| crystal | space group | theory | remark | result |
|---|---|---|---|---|
| Hg₃In₂Se₃S₃ | R3, rhombohedral | r2SCAN+rVV10 | - | total spin moment per formula unit 0.00 μB |
| PdFe₂Co | P3m1, trigonal | DFT (PBE) | another spin order may be lower | total magnetic moment per formula unit 7.35 μB |
| CoTi | Pm-3m, cubic | r2SCAN meta-GGA | - | net magnetic moment 0.90 μB/formula unit |
| Cd₂Sn₂SbP₃ | C2, monoclinic | r2SCAN+rVV10 | - | magnetic moment per formula unit 0.00 μB |
| LiCrGe₂O₆ pyroxene | - | r2SCANh | - | total spin moment 3.0 μB per formula unit |
| monoclinic samarium oxide | - | r2SCAN meta-GGA | 4f moments left out | total spin moment 0.00 μB per formula unit |
| MgPtMoO₆ | P312, trigonal | r2SCAN meta-GGA | - | magnetic moment per formula unit 0.00 μB |
| KCdSb | P6₃/mmc, hexagonal | r2SCAN+rVV10 | - | net moment 0.00 μB/formula unit |
| CoPt₂ | C2/m, monoclinic | DFT (PBEsol) | - | total spin moment 2.59 μB per formula unit |
| Pb₂HfZrO₆ | R3, rhombohedral | r2SCAN meta-GGA | - | net moment per formula unit 0.00 μB |
| V₄Pd₄AgAu₃ | C2, monoclinic | WC | - | net magnetisation 0.00 μB per formula unit |
| RhCoAl2 | P4/mmm | DFT (PBEsol) | - | total magnetization per formula unit 0.14 Bohr magnetons |
| MgZrS₂ | P4/mmm, tetragonal | DFT (PBEsol) | - | net magnetisation 0.00 μB per formula unit |
| magnesium tungstate (MgWO₄) | Imma, orthorhombic | r2SCAN meta-GGA | - | net magnetic moment 0.00 μB per formula unit |
| molybdenum trioxide (MoO₃) | P-1, triclinic | r2SCAN meta-GGA | - | total magnetic moment per formula unit 0.00 μB |
| CeCu₂Ge₂ | I4/mmm, tetragonal | r2SCAN meta-GGA | other calculations of this phase find no net moment | total spin moment 0.66 μB per formula unit |